First-principles data

Q: What does r2SCAN give for the strontium magnesium oxide Sr$_{2}$Mg$_{3}$O$_{5}$ (Cmcm, #63)?
A: The ρ$_{calc}$ is 4.01 g/cm3, the E$_{hull}$ (compound itself excluded from the hull) is 75 meV per atom and the E$_{coh}$ is 5.19 eV/atom.

Task: estimate the HSE06 result for MoBS$_{3}$ (P$\bar{3}$m1, #164).
Answer: theoretical energy gap 1.65 eV

Task: estimate the HSE06 result for the rubidium lithium chromium oxide Rb$_{2}$LiCrO$_{4}$ (Fddd, #70).
Answer: theoretical energy gap 2.51 eV

Task: estimate the r2SCAN result for C54 TiSi$_{2}$.
Answer: net magnetic moment μ 0.00 Bohr magnetons per atom

Task: estimate the r2SCAN+rVV10 result for C$_{8}$H$_{8}$BrNO$_{4}$S (P$\bar{1}$, #2).
Answer: EFG V$_{zz}$ (N) -11.9 ×10²¹ V/m², N-site field-gradient asymmetry parameter 0.30, N NQCC (absolute value) 5.87 MHz, position of the highest-frequency peak in the nitrogen NQR spectrum 4.84 MHz, EFG V$_{zz}$ (S) 3.92 ×10²¹ V/m² and S-site field-gradient asymmetry parameter 0.12

Task: estimate the r2SCAN result for the neutral V$_{Mo}$ defect in A15 Mo$_{3}$Al (Mo-rich).
Answer: formation energy before geometry optimization 3.76 eV and Δμ$_{tot}$ 0.0 μ_B

Q: What does r2SCAN+rVV10 with HSE06 band edges give for a P6$_{3}$/mmc Hf(0001)/Fm$\bar{3}$m GeTe(111) stack (remark: this method failed a lab check: a barrier's change between two metals on one substrate)?
A: The Schottky barrier to the conduction band is -0.0739 eV and the Schottky barrier to the valence band is 0.355 eV.

Task: estimate the r2SCAN + SOC result for the magnesium gallium selenide MgGa$_{2}$Se$_{4}$ (I$\bar{4}$, #82).
Answer: energy separation of the spin-split valence bands 32 meV, linear spin-splitting coefficient for holes 0.25 eV Å and conduction-band spin splitting 0.00 meV

Q: What does r2SCAN with HSE06 band edges give for the V$_{B}$ defect in BaZr(BO$_{3}$)$_{2}$ (R$\bar{3}$, #148)?
A: The unpaired-spin count for q = +2 is 1, the unpaired-spin count for q = +1 is 0.00, the unpaired-spin count for q = 0 is 1, the unpaired-spin count for q = -1 is 0.00 and the unpaired-spin count for q = -3 is 0.00.

Task: estimate the HSE06 result for beta-HgB$_{4}$O$_{7}$.
Answer: theoretical energy gap 3.57 eV

Task: estimate the PBEsol result for intermetallic Ba$_{5}$CaSr$_{3}$Mg$_{3}$ (Cmm2, #35).
Answer: isotropic aggregate V$_{P}$ 2.774 km/s, transverse acoustic velocity v$_{T}$ in polycrystalline form 1.613 km/s and Debye temperature from elastic constants 148.9 K

Task: estimate the rVV10 result for the neutral S$_{Se}$ defect (site 1 of 5) in Ta$_{2}$W$_{3}$S$_{5}$Se$_{5}$ (Cm, #8) (supercell size: 30 atoms, reference: pure elements).
Answer: formation enthalpy -0.63 eV